DFT results

Pt₄PdV₅ in P4/mmm, tetragonal
functional: r2SCAN
maximum integrated spin magnetization within an atomic sphere: 1.22 Bohr magnetons

FrAmTe4 in P4/nbm
functional: r2SCAN+rVV10
maximum integrated spin magnetization within an atomic sphere: 6.36 Bohr magnetons

Cu5MnBr12 in C2/m
functional: r2SCAN+U+rVV10
maximum integrated spin magnetization within an atomic sphere: 4.47 Bohr magnetons

Ca2CoScO6 in P21/c
functional: r2SCAN+U
maximum integrated spin magnetization within an atomic sphere: 1.65 Bohr magnetons
energy of the lowest competing magnetic order relative to the lowest altermagnetic order: -1.6 meV per magnetic atom

Al₂FeHf₆ in P6̄2m, hexagonal
functional: r2SCAN
maximum integrated spin magnetization within an atomic sphere: 1.27 Bohr magnetons

RhPtBaO₆ in P312, trigonal
functional: r2SCAN
maximum integrated spin magnetization within an atomic sphere: 0.90 Bohr magnetons

SnZn₂Ti₃ in Cmmm, orthorhombic
functional: r2SCAN
maximum integrated spin magnetization within an atomic sphere: 1.02 Bohr magnetons

Fe3Pt12Ga in P4/mmm
functional: r2SCAN
maximum integrated spin magnetization within an atomic sphere: 3.62 Bohr magnetons

InFeSr₂O₅ in Cmc2₁, orthorhombic
functional: r2SCAN+U
maximum integrated spin magnetization within an atomic sphere: 3.72 Bohr magnetons
energy of the lowest competing magnetic order relative to the lowest altermagnetic order: -83 meV per magnetic atom

CoCr₂P₃ in Pm, monoclinic
functional: r2SCAN
maximum integrated spin magnetization within an atomic sphere: 1.91 Bohr magnetons

ReMoNa₂O₆ in P2₁/c, monoclinic
functional: r2SCAN+U
maximum integrated spin magnetization within an atomic sphere: 1.28 Bohr magnetons

LaYCo3 in Cmcm
functional: r2SCAN
maximum integrated spin magnetization within an atomic sphere: 1.69 Bohr magnetons

FeSr₂GeN in P2₁/m, monoclinic
functional: r2SCAN
maximum integrated spin magnetization within an atomic sphere: 2.26 Bohr magnetons

Ti6Pd5Sn in Immm
functional: r2SCAN
maximum integrated spin magnetization within an atomic sphere: 0.71 Bohr magnetons
energy of the lowest competing magnetic order relative to the lowest altermagnetic order: -19 meV per magnetic atom

CaCoGa in P4/nmm
functional: r2SCAN
maximum integrated spin magnetization within an atomic sphere: 1.47 Bohr magnetons

Ir₅RhCr₆ in Immm, orthorhombic
functional: r2SCAN
maximum integrated spin magnetization within an atomic sphere: 2.69 Bohr magnetons

Mg2TiAu3 in P4/mmm
functional: r2SCAN
maximum integrated spin magnetization within an atomic sphere: 0.80 Bohr magnetons

NiFe₂B₂ in Cmmm, orthorhombic
functional: r2SCAN
maximum integrated spin magnetization within an atomic sphere: 2.18 Bohr magnetons

MnHfS₃O₁₂ in R3c, rhombohedral
functional: r2SCAN+U
maximum integrated spin magnetization within an atomic sphere: 4.28 Bohr magnetons
splitting between spin-up and spin-down bands averaged over the top 1 eV of filled states: 0.001 eV
average spin splitting in the lowest 1 eV of unoccupied states: 0.003 eV
energy of the lowest competing magnetic order relative to the lowest altermagnetic order: 1.0 meV per magnetic atom

Na3FeS3 in P21/c
functional: r2SCAN
maximum integrated spin magnetization within an atomic sphere: 3.45 Bohr magnetons
energy of the lowest competing magnetic order relative to the lowest altermagnetic order: -177 meV per magnetic atom

Ir₂La₂O₇ in Fd3̄m, cubic
functional: r2SCAN
maximum integrated spin magnetization within an atomic sphere: 0.35 Bohr magnetons

Pd₂YF₈ in C2/m, monoclinic
functional: r2SCAN
maximum integrated spin magnetization within an atomic sphere: 0.30 Bohr magnetons

SrCo2GeN in Cmcm
functional: r2SCAN
maximum integrated spin magnetization within an atomic sphere: 1.26 Bohr magnetons

Ir₃Ni in Pmmm, orthorhombic
functional: r2SCAN
maximum integrated spin magnetization within an atomic sphere: 0.42 Bohr magnetons

ZnCo₂Zr₂ in P4/mbm, tetragonal
functional: r2SCAN
maximum integrated spin magnetization within an atomic sphere: 1.18 Bohr magnetons
energy of the lowest competing magnetic order relative to the lowest altermagnetic order: -1.2 meV per magnetic atom

Rh₂VTa in P4/mmm, tetragonal
functional: r2SCAN
maximum integrated spin magnetization within an atomic sphere: 1.57 Bohr magnetons

CrMn₂O₄ in C2/c, monoclinic
functional: r2SCAN+U
maximum integrated spin magnetization within an atomic sphere: 4.00 Bohr magnetons
splitting between spin-up and spin-down bands averaged over the top 1 eV of filled states: 0.047 eV
average spin splitting in the lowest 1 eV of unoccupied states: 0.053 eV
energy of the lowest competing magnetic order relative to the lowest altermagnetic order: 3.9 meV per magnetic atom

stannite SnFeCu₂S₄
functional: r2SCAN
maximum integrated spin magnetization within an atomic sphere: 3.23 Bohr magnetons

Al₂Ni₉Sb in P4/mmm, tetragonal
functional: r2SCAN
maximum integrated spin magnetization within an atomic sphere: 0.35 Bohr magnetons

IrKAsO₆ in P312, trigonal
functional: r2SCAN
maximum integrated spin magnetization within an atomic sphere: 1.02 Bohr magnetons

Mn₈La₂₁C₁₂Sb₇ in Fm3̄m, cubic
functional: r2SCAN
maximum integrated spin magnetization within an atomic sphere: 2.38 Bohr magnetons

SnFe₄Sb₁₂ in Im3̄, cubic
functional: r2SCAN
maximum integrated spin magnetization within an atomic sphere: 1.72 Bohr magnetons
energy of the lowest competing magnetic order relative to the lowest altermagnetic order: -16 meV per magnetic atom